Computed values

Compound & Symmetry & Case & Theory & Remark & Result \\
\hline
ScNiRh4Ga2 & P4/mmm & - & r²SCAN & - & maximum integrated spin magnetization within an atomic sphere 1.10 μB \\
FeNi2Te4 & C2/m & (001) biaxial strain, ε = +1% & r²SCAN+rVV10 & - & density of states within about 0.2 eV of the Fermi energy 0.709 states/eV per atom; E(ε) − E(0) 2.070 meV/atom; average in-plane normal stress (+ tensile, − compressive) 1.695 GPa \\
AgCu2TaSe4 & P-42m & 300 K & r²SCAN+rVV10 & - & κph ∥ a 4.6 W/(m·K); b-axis lattice thermal conductivity 4.6 W/(m·K); lattice thermal conductivity along [001] 3.0 W/(m·K) \\
hexagonal cadmium selenide (0001)A/rhombohedral gallium oxide (0001) interface & - & - & r²SCAN+rVV10 & - & W_sep 1.01 J/m^2; shortest interfacial contact distance 2.34 angstrom; interfacial dipole energy -0.45 eV \\
ZrFeSi2 & Pnma & - & r²SCAN & - & shortest Fe–Si bond length 2.26 angstrom; shortest Zr–Si bond length 2.72 angstrom \\
α-MgPd3 & I4/mmm & - & r²SCAN & - & median phonon energy weighted by contribution to the resistivity at 77 K 12 meV \\
CaRu(BO3)2 & R-3 & - & r²SCAN shifted to the HSE06 gap & - & computed excess of the optical onset over the energy gap 0.08 eV; direct absorption coefficient at 589 nm 0.00 per μm; limiting efficiency of a 0.5-micrometre-thick solar cell based on the direct absorption spectrum 13.2 % \\
amorphous zirconia–AlNi interface & - & - & r²SCAN with HSE06 band edges & a learned potential made the glass; doubtful & ΦBp 4.02 eV \\
Li3Cr2O5 & P-1 & - & r²SCAN+U & - & E_hull 18 meV/atom; ρ 3.99 g/cm^3 \\
SrMg4Ni & Pmma & - & r²SCAN & - & shortest Mg–Ni bond length 2.62 angstrom; shortest Sr–Ni bond length 3.15 angstrom \\
K3PbCd2F9 & P-3m1 & - & r²SCAN & - & E_hull 53 meV/atom; atomisation energy per atom 3.68 eV atom⁻¹; ρ 4.31 g/cm^3; E_form (SOC) -2.631 eV atom⁻¹ \\
La4Ir2Au5 & P2/m & - & r²SCAN & - & smallest iridium–iridium separation d_min 2.62 angstrom; shortest Ir–Au bond length 2.73 angstrom; smallest gold–gold separation d_min 2.78 angstrom; shortest La–Ir bond length 2.89 angstrom \\
Hf2Al2Si2C5 & R3m & Cd substituting for Al (3-fold site), 1 in 8 & r²SCAN+SOC & - & density of states within about 0.4 eV of the Fermi energy 0.133 states/eV per atom \\
W4Re2C5 & R3m & - & r²SCAN & - & rigidity modulus 286 GPa; E-modulus 693 GPa \\
CuSbSe(010) & Pnma & 6.1 Å thick layer & HSE & - & surface ionization energy 5.27 eV \\
CaCuSF & P4/nmm & O atom occupying a F lattice site (O_F), defect formation energy minimized over growth conditions & r²SCAN with HSE06 band edges & - & defect formation energy at the valence band maximum (q = 0) 1.10 eV; defect formation energy at the valence band maximum (q = -1) 1.22 eV \\
Y8Sc18VN27 & C2/m & - & r²SCANh & the magnetic order is undecided & net spin moment 0.04 μB/atom \\
RbU3O9 & Cmmm & - & r²SCAN+U & - & maximum integrated spin magnetization within an atomic sphere 0.90 μB \\
Ba5RhSb2 & Pbam & - & r²SCAN+rVV10 & - & Ba 5p orbital occupancy per atom 6.0; centre of gravity of the occupied Ba 5p states with respect to the Fermi energy -14.17 eV; Rh 4d orbital occupancy per atom 9.1; centre of gravity of the occupied Rh 4d states with respect to the Fermi energy -1.90 eV; Sb 5s orbital occupancy per atom 1.8; centre of gravity of the occupied Sb 5s states with respect to the Fermi energy -8.67 eV \\
HfTa(PO4)3 & R3c & - & r²SCAN & - & position of the strongest infrared absorption band 929 1/cm; absolute infrared intensity of the most intense band 5809 km/mol; sum of infrared (IR) band intensities 23024 km/mol; highest infrared-active longitudinal optical mode frequency 1273 1/cm \\
Fm-3m VN(100) on Pnma PbBr2(100) & - & - & r²SCAN+rVV10 with HSE06 band edges & this method failed a lab check: a barrier's change between two metals on one substrate & ΦBn 0.740 eV; ΦBp 2.77 eV \\
Sr3TeS2 & P-3m1 & 300 K & r²SCAN+rVV10 & - & 50% thermal conductivity accumulation frequency at 100 nm grain size 71 1/cm; 90% thermal conductivity accumulation frequency at 100 nm grain size 128 1/cm \\
Sn3PS4F3 & R3 & - & r²SCAN & - & S 3p orbital occupancy per atom 4.5; occupied S 3p band center relative to the valence band maximum -2.28 eV; F 2p orbital occupancy per atom 5.6; occupied F 2p band center relative to the valence band maximum -4.72 eV \\
Y2NiRuO6 & P21/c & - & r²SCAN+U & - & bulk modulus B0 189 GPa \\